Simulation summary

formula & space group & functional & result \\
\hline
LiNbO3-type LiUO3 & - & r²SCAN & net magnetic moment 0.00 μB/formula unit \\
Zr3AlC2 MAX phase & P63/mmc & r²SCAN & total spin moment 0.00 μB/formula unit \\